DFT results

Cu3MoTi4 (space group P4/mmm) / PBEsol / unit cell volume (8 atoms): 115.3 Å³ / volume per atom: 14.41 Å³
NiRhCa2Ge2 (space group P-4m2) / r²SCAN+rVV10 / conventional cell volume (6 atoms): 116.3 Å³
Nb (space group Im-3m) / PET-OMAD-S (machine-learned potential) / unit-cell volume (2 atoms): 35.08 Å³ / volume per atom: 17.54 Å³
AlN / PBEsol / volume of the unit cell (4 atoms): 41.82 Å³ / volume per atom: 10.45 Å³
Zr4FeCa4Ge7O28 (space group P1) / r2SCAN / cell volume: 593.1 Å³ / number of formula units Z: 1
Al (space group P6/mmm) / HSE06 / volume of the conventional unit cell: 50.85 Å³ / number of atoms in the cell: 3
zircon-type VGdO4 / RPBE / volume of the unit cell: 348.0 Å³ / number of formula units Z: 4
CrTaC2 (space group R-3m) / LDA / unit cell volume (hexagonal axes, Z = 3): 113.2 Å³
Bi3Y4Sb (space group Pm-3m) / LDA / volume of the unit cell: 233.5 Å³ / number of atoms in the cell: 8
SiSn (space group R3m) / GFN1-xTB (tight binding) / unit-cell volume (hexagonal axes, 42 atoms): 1153 Å³
NbScO4 (space group I41/amd) / WC / cell volume: 309.8 Å³ / number of atoms in the cell: 24 / volume per atom: 12.91 Å³
FeCoLiO3 (space group C2/m) / r²SCAN+U / volume of the unit cell: 220.6 Å³ / number of formula units Z: 4 / volume per atom: 9.190 Å³